DFT results

When NaLi3Br4 [Pm-3m] is calculated with DFT-PBEsol, the volume of the conventional unit cell is 173.0 Å³ and the number of formula units Z is 1.